Formula & Symmetry & Method & c-axis ρe-ph at 300 K [uOhm cm] & Electron-phonon coupling parameter & Average distance an electron travels between collisions at 300 K [nm] \\
\hline
Ag₃In & #164 & r2SCAN & 5.739 & 0.352 & 17.70 \\